DFT results

BiAu₃Mg₄ in R3̄m, #166 by r2SCAN meta-GGA -> electrons per atom (filled shells, Au 5d) 9.8, band centre from the Fermi level (filled shells, Au 5d) -5.01 eV, electrons per atom (filled shells, Bi 6s) 1.9, band centre from the Fermi level (filled shells, Bi 6s) -11.19 eV, electrons per atom (filled shells, Bi 6p) 4.6, band centre from the Fermi level (filled shells, Bi 6p) -2.66 eV
Co₄Fe₃ in R3̄m, #166 by r2SCAN meta-GGA -> magnetisation 2.34 T, spin polarisation at Fermi level -59 %